DFT results

Cu₂S in P2₁/c, temperature: 300
functional: Boltzmann equation in PET-MAD, on a structure that the potential relaxed and DFT didn't
avg. phonon linewidth/frequency (300 K, BTE, ML potential): 8.72 %

Ba₃PdSc₂O₇ in P4/mmm, temperature: 300
functional: Boltzmann equation in PET-MAD, on a structure that the potential relaxed and DFT didn't
avg. phonon linewidth/frequency (300 K, BTE, ML potential): 12.22 %